Computed values

Task: estimate the DFT (LDA) result for In₃GaAsSb₃ (R3m).
Answer: conventional cell volume (hexagonal axes, 24 atoms) 737.1 Å³

Task: estimate the DFT (r2SCAN) result for Mn₃Co₃GeSiP (P6̄).
Answer: conventional cell volume 108.0 Å³, number of atoms in the cell 9 and volume per atom 12.00 Å³

Task: estimate the EAM (force field) result for Fe₇Ni₂ (P3̄m1).
Answer: conventional cell volume (9 atoms) 100.5 Å³

Q: What does r2SCAN+rVV10 give for AuTaSe (Cc)?
A: The conventional cell volume (96 atoms) is 1912 Å³ and the volume per atom is 19.92 Å³.

Task: estimate the AM05 result for NaLi2BrI2 (I4/mmm).
Answer: conventional cell volume (Z = 2) 323.4 Å³

Task: estimate the DFT (r2SCAN) result for Ti₄TaB₆ (Amm2).
Answer: conventional cell volume (22 atoms) 222.6 Å³

Task: estimate the r2SCANh result for BiNbO₄ (Pnna).
Answer: conventional cell volume 333.4 Å³ and number of formula units Z 4

Task: estimate the r2SCAN+rVV10 result for CsFeWO₅ (P3₁).
Answer: conventional cell volume (Z = 3) 464.2 Å³ and volume per atom 19.34 Å³

Task: estimate the r2SCAN+rVV10 result for CaNiGe3 (I4mm).
Answer: conventional cell volume (10 atoms) 178.5 Å³ and volume per atom 17.85 Å³

Task: estimate the DFT (r2SCAN) result for SrAg₆F₈ (R3̄).
Answer: conventional cell volume (hexagonal axes, Z = 3) 702.9 Å³ and volume per atom 15.62 Å³

Q: What does r2SCAN-L give for ZrTaW₄ (P6₃mc)?
A: The conventional cell volume (Z = 2) is 217.0 Å³ and the volume per atom is 18.09 Å³.

Q: What does DFT-PBEsol give for SiAs₂O₇ (P6₃/m)?
A: The conventional cell volume (20 atoms) is 260.1 Å³.

Task: estimate the WC result for Sr₂TiNbO₆ (P4/mmm).
Answer: conventional cell volume 125.0 Å³, number of formula units Z 1 and volume per atom 12.50 Å³

Q: What does DFT (r2SCAN) give for Sn₃NbN (Pm3̄m)?
A: The conventional cell volume is 96.37 Å³ and the number of atoms in the cell is 5.

Task: estimate the r2SCANh result for spinel MnV₂O₄.
Answer: conventional cell volume 612.1 Å³ and number of atoms in the cell 56

Q: What does hybrid DFT (HSE06) give for SbTeS (P1̄) (remark: doubtful: the cell's symmetry or starting geometry may have kept it from a lower structure)?
A: The conventional cell volume is 180.2 Å³ and the number of formula units Z is 2.